Simulation summary

crystal	symmetry	method	remark	result
RbLi5Bi2	P3m1	B1WC	-	unit-cell volume 213.1 Å³; number of formula units Z 1
niobium monosulfide	P-6m2	GGA-PBEsol	-	unit-cell volume (2 atoms) 30.36 Å³
HgCd2SSe2	Imm2	PET-OMat-S (machine-learned potential)	-	unit cell volume (Z = 2) 346.9 Å³
Pb2Cd3S4Se	Imm2	GGA-PBEsol	-	conventional cell volume (Z = 2) 580.7 Å³; volume per atom 29.04 Å³
MgCdHg2Te4	P3m1	PET-OMat-S (machine-learned potential)	-	cell volume 289.5 Å³; number of formula units Z 1
Ru11Ni	P-6m2	GGA-PBEsol	-	unit cell volume 157.4 Å³; number of atoms in the cell 12; volume per atom 13.12 Å³
Ti4CuNiAl6	P-3m1	HSE06	doubtful	unit cell volume 179.8 Å³; number of formula units Z 1; volume per atom 14.98 Å³
HgAt	Fm-3m	LAK	-	cell volume (Z = 4) 319.5 Å³; volume per atom 39.94 Å³
Cs2BaSrTe2F2	P4mm	SevenNet-0 (machine-learned potential)	-	cell volume V (8 atoms) 267.5 Å³; volume per atom 33.43 Å³
MgCoSn2H6	Amm2	MACE-MPA-0 (machine-learned potential)	doubtful: it relaxed to a cell whose proportions differ from the given one's by over 8%	cell volume (20 atoms) 270.4 Å³
Y6PdPtAg4	I4/mmm	HISS	-	cell volume V (Z = 2) 558.9 Å³
Os3Ge	P6_3/mmc	GGA-PBEsol	-	unit-cell volume 112.9 Å³; number of atoms in the cell 8
ilmenite nickel(II) titanate	R-3	SevenNet-l3i5 (machine-learned potential)	not the ground state	unit-cell volume (hexagonal axes) 311.6 Å³; number of formula units Z 6
W7Rh2Ga	P4/mmm	r²SCAN	-	unit cell volume 153.2 Å³; number of formula units Z 1
LaCuSb2	P4/nmm	GGA-PBEsol	-	conventional cell volume 191.9 Å³; number of formula units Z 2; volume per atom 23.99 Å³
TlPb2O2Cl3	C2/m	optB86b-vdW	-	volume of the conventional unit cell (Z = 2) 364.5 Å³; volume per atom 22.78 Å³